Simulation summary

We ran rVV10 on Hf1 S3 Se1 V1 [P3m1, trigonal] and found that its conventional cell volume is 127.6 Å³ and its number of atoms in the cell is 6.
We ran r²SCAN on La2YO3 [P-3m1] and found that its unit cell volume (6 atoms) is 95.70 Å³.
We ran MS-PBEl on Sr3CaO4 [Cmmm] and found that its unit cell volume is 270.8 Å³ and its number of formula units Z is 2.
We ran MACE-MPA-0 (machine-learned potential) on Bi2 Ir1 Mn1 O6 [P4mm, tetragonal] (remark: doubtful: it relaxed to a cell whose proportions differ from the given one's by over 8%) and found that its unit cell volume (10 atoms) is 142.4 Å³.
When Ac1 O6 Sc1 W1 [P312, trigonal] is calculated with r2SCAN+D3(BJ), the conventional cell volume (9 atoms) is 129.5 Å³ and the volume per atom is 14.39 Å³.
We ran r²SCAN on Cu1 Fe1 Ni6 [P4/mmm, tetragonal] and found that its volume of the conventional unit cell is 86.00 Å³ and its number of formula units Z is 1.
When Cd5S4Se [R3m] is calculated with LDA, the unit cell volume (hexagonal axes) is 750.2 Å³ and the number of atoms in the cell is 30.
We ran r²SCAN on Bi3 Cs3 S3 Se2 Te1 [Cm, monoclinic] and found that its unit cell volume (24 atoms) is 807.2 Å³ and its volume per atom is 33.64 Å³.
We ran r2SCAN+rVV10 on Na5 Sn2 [R-3m, rhombohedral] and found that its unit cell volume (hexagonal axes, Z = 3) is 555.4 Å³.
When In1 Mo3 O6 [P-62m, hexagonal] is calculated with r²SCAN, the unit-cell volume is 148.8 Å³ and the number of atoms in the cell is 10.
We ran r2SCAN+rVV10 on Cu1 La2 Rb1 S6 [C2/m, monoclinic] and found that its volume of the unit cell (40 atoms) is 1004 Å³ and its volume per atom is 25.11 Å³.
When Mo2 Nb1 S8 Ta1 [Imm2, orthorhombic] is calculated with GFN1-xTB (tight binding), the unit cell volume (24 atoms) is 412.3 Å³ and the volume per atom is 17.18 Å³.
When AcThSi4 [P6/mmm] is calculated with r2SCAN+rVV10, the conventional cell volume (Z = 1) is 130.6 Å³.
We ran PET-OMat-S+D3(BJ) (machine-learned potential) on In2 S3 Sb2 Se2 Te1 [Pm, monoclinic] and found that its unit cell volume is 268.8 Å³ and its number of atoms in the cell is 10.
When Ni1 Pt1 Si2 [Pmn2_1, orthorhombic] is calculated with LDA, the unit-cell volume is 105.4 Å³, the number of formula units Z is 2 and the volume per atom is 13.17 Å³.
When Ni4 Pd1 Sc1 [F-43m, cubic] is calculated with HSEsol, the volume of the unit cell is 293.3 Å³ and the number of atoms in the cell is 24.